First-principles data

When TaInSr2O6 (I4/m) is calculated with PET-OMat-S (machine-learned potential), the unit-cell volume is 276.8 Å³ and the number of formula units Z is 2.

We ran DFT (r2SCAN) on SrLaCo (Cmcm) and found that its unit cell volume (12 atoms) is 410.3 Å³ and its volume per atom is 34.19 Å³.

We ran PET-MAD-S 1.6 (machine-learned potential) on KSbS2 (C2/c) and found that its volume of the conventional unit cell is 477.4 Å³ and its number of formula units Z is 4.

When Ir3Cr (Pm-3m) is calculated with SCAN+rVV10, the unit cell volume is 52.46 Å³ and the number of formula units Z is 1.